DFT results

r²SCAN+rVV10 run on AgKRbAs (Ama2, #40) finished: quadrupole coupling size (As) = 51.1 MHz, highest NQR line (As) = 27.7 MHz